{"formula": "AlIrCl6", "sg": "C2, monoclinic", "xc": "r2SCAN+rVV10 shifted to the HSE06 gap", "direct-transition absorption onset at α = 1 × 10⁴ cm⁻¹ [eV]": 3.91, "calculated onset–gap separation (E_onset − E_gap) [eV]": 0.16, "direct-transition absorption onset at α = 10 × 10⁴ cm⁻¹ [eV]": 4.03, "absorption coefficient at 589 nm from direct transitions [per μm]": 0.00, "ideal PCE at 0.5 μm absorber thickness (direct transitions only) [%]": 0.1}
{"formula": "(11-20)-oriented Cr2ZnC surface", "sg": "R-3m, rhombohedral", "case": "5.6-Å-thick slab", "xc": "r2SCAN", "E_vac − EF [eV]": 4.15}
{"formula": "InAlN2", "sg": "R-3m", "case": "+1.2% biaxial strain in the (0001) plane", "lab value": "Al0.5In0.5N (alloy, wurtzite, P63mc): optical gap 2.56 eV (film, sputtered on sapphire, degenerate n-type 10^20-10^21 cm-3, Burstein-Moss shifted)", "xc": "PBEsol", "calculated bandgap [eV]": 1.77}
{"formula": "BaYNi2P2", "sg": "P-3m1", "xc": "r2SCAN", "electric field gradient (EFG) Vzz at nickel nuclei [×10²¹ V/m²]": 3.88, "(Vxx − Vyy)/Vzz at the Ni site": 0.00, "magnitude of the Ni quadrupole coupling constant [MHz]": 15.2, "position of the highest-frequency peak in the nickel NQR spectrum [MHz]": 7.60, "electric field gradient (EFG) Vzz at phosphorus nuclei [×10²¹ V/m²]": -1.19, "(Vxx − Vyy)/Vzz at the P site": 0.00}